Computed values

Calculations on the (11-23) surface of Rb2BrCl5 (space group R-3m) with r²SCAN+rVV10 yield a surface energy of 0.27 J m-2.
With DFT-PBEsol, we obtain for ZrCoGa₂ (010) (space group Cmcm) (9.4 Å slab) a surface energy of 1.84 J m-2.
Calculations on Sr₆In₂NF (100) (space group I4/mmm) with DFT-r2SCAN yield a surface energy of 0.64 J m-2.
With r²SCAN+rVV10, we obtain for BaAg₂S₂ (012) (space group Pnma) a surface energy of 0.72 J m-2.
With r²SCAN+rVV10, we obtain for Cs₂PdI₂Br₄ (112) (space group I4/mmm) (top layer Br, then I) a surface energy of 0.24 J m-2.
Calculations on the (100) surface of Mn3Al4 (space group Immm) with DFT-r2SCAN yield a surface energy of 1.24 J m-2.
With DFT-PBEsol, we obtain for the (10-10) surface of FeCo5 (space group P-62m) (7.4 Å film) a surface energy of 2.86 J m-2.
With r²SCAN+rVV10, we obtain for Sr₂GaGeO₆ (211) (space group Fm3̄m) a surface energy of 1.20 J m-2.
With EAM (force field), we obtain for AgCu₅ (110) (space group P4/mmm) (3.7 Å slab) a surface energy of 1.26 J m-2.
Calculations on Sc₃P (001) (space group Pnma) (top layer 3 Sc, then P) with DFT-r2SCAN yield a surface energy of 1.59 J m-2.
With DFT-r2SCAN, we obtain for Sr₄Ca₁₁CrO₁₆ (112) (space group I4/mmm) a surface energy of 1.47 J m-2.
Calculations on BaBiO₃ (110) (space group Pm3̄m) with DFT-r2SCAN yield a surface energy of 0.51 J m-2.